Calculated properties

| Crystal | Space group | Case | experimental value | Functional | Calculated smallest direct gap [eV] |
|---|---|---|---|---|---|
| zinc blende cadmium selenide | No. 216 | +2% (001) biaxial strain, out-of-plane dimension fixed | unstrained CdSe (zincblende, F-43m): band gap 1.71 eV | PBEsol | 0.330 |
| zinc-blende HfC | F-43m | - | - | r2SCAN | 0.573 |
| Mg2SSe | P3m1 | - | - | RPBE | 2.841 |
| Pb3S2Se(10-10) slab | No. 164 | film 14.6 angstroms in thickness | - | TPSS | 0.803 |
| AlBP2 | P3m1 | +1% biaxial strain in the (11-20) plane | - | HSE06@PBE | 2.012 |
| Ga5AlP6 | P3m1 | - | - | PBE | 1.607 |
| tetragonal lead titanate | - | under 5 GPa pressure | - | GW (G0W0@PBEsol) | 3.540 |
| 2H-silicon carbide | No. 186 | [0001] axis strained uniaxially by -1.2% | unstrained SiC (cubic, F-43m): smallest direct gap 6.0 eV (300 K) | PBE0@PBE | 5.642 |
| Zn2SeTe | No. 115 | +3% strain along [001], no Poisson relaxation | unstrained ZnSe0.5Te0.5 (alloy, F-43m): band gap 2.3 eV | PBE0 | 2.263 |
| Si2CN4 | No. 41 | - | - | HSE06@PBE | 5.791 |
| HgZnO2(110) slab | No. 65 | film 6.1 angstroms in thickness | - | PBE+D4 | 0.185 |
| PbCaTi2O6 | No. 123 | - | - | AM05+U | 2.735 |